Formula; Symmetry; Theory; Remark; Unit cell volume [Å³]; Number of formula units Z; Volume per atom [Å³]
Hf2VTiN4; I4/mmm; PET-OMat-S (machine-learned potential); not the ground state; 170.8; 2; 10.67